Simulation summary

Within r2SCAN, Y₅Nb₂O₁₂ (C2/m) is found to have an E_form of -3.6 eV/atom. Within MS-PBEl, LuSc₃C₂Cl₄ (Pm) (remark: doubtful: it includes the strain energy of another functional's geometry) is found to have an E_form of -1.6 eV/atom.